First-principles data

α-terbium sesquisulfide, Li_{i} defect by DFT-HSE06 (remark: 4f levels left out) => donor level (+/0) above E_v 1.30 eV, donor ionization energy (+/0) 0.02 eV
NbNi4Ge2 (P42/mnm) by DFT-r2SCAN => abs(C_Q) for Ni 4.64 MHz, highest Ni NQR frequency 2.39 MHz, V_zz at the Ge nucleus -3.79 ×10²¹ V/m², quadrupole asymmetry parameter for germanium 0.37, abs(C_Q) for Ge 18.0 MHz, highest Ge NQR frequency 2.96 MHz
Ag2CdGeTeSe3 (Cm), holes by HSE06 + spin-orbit coupling => maximum power factor per unit relaxation time (PF/τ) at 300 K 11 ×10¹⁰ W/(m K² s), maximum power factor per unit relaxation time (PF/τ) at 600 K 30 ×10¹⁰ W/(m K² s), maximum power factor per unit relaxation time (PF/τ) at 900 K 47 ×10¹⁰ W/(m K² s)
non-crystalline In–Sn–W–O (28.8 at.% In, 4.4 at.% Sn, 3.7 at.% W and 63.1 at.% O) by r2SCAN+rVV10 (remark: a learned potential made the glass) => ρ 6.923 g/cm³, Young's modulus 103.172 GPa, mean cation coordination number 5.693, mean bond distance 2.122 angstrom, ΔE_f -1.853 eV per atom
Ba4Au2In (Cmmm) by DFT-r2SCAN => intraband plasma frequency 2.86 eV, RMS Fermi velocity 3.72 ×10⁵ m/s, interconnect figure of merit ρλ 24.6 ×10⁻¹⁶ Ω m², smallest intraband plasma frequency 2.51 eV, Drude plasma energy (maximum over directions) 3.21 eV, figure of merit ρλ along the optimal transport axis 21.6 ×10⁻¹⁶ Ω m²
CaAg4Al2 (I4/mmm) by DFT-r2SCAN => V_zz at the Ca nucleus 0.28 ×10²¹ V/m², quadrupole asymmetry parameter for calcium 0.00, abs(C_Q) for Ca 0.277 MHz, highest Ca NQR frequency 0.059 MHz, V_zz at the Ag nucleus 6.97 ×10²¹ V/m², quadrupole asymmetry parameter for silver 0.02
ZrInBi2 (P4/mmm) by r2SCAN+rVV10 => bare conduction-electron plasma energy E_p 6.12 eV, minimum unscreened ħω_p over polarizations 5.32 eV, lowest-energy plasmon 14.51 eV, localized surface plasmon resonance quality factor −ε_1/ε_2 at 633 nm 0.42, percentage of solar radiation absorbed by an opaque slab 35 %, visible light transmission (VLT) through a 10 nm film 25 %
LiDyO2 (Pnma), holes by DFT-HSE06 => maximum power factor per unit relaxation time (PF/τ) at 300 K 29 ×10¹⁰ W/(m K² s), maximum power factor per unit relaxation time (PF/τ) at 600 K 41 ×10¹⁰ W/(m K² s), maximum power factor per unit relaxation time (PF/τ) at 900 K 44 ×10¹⁰ W/(m K² s)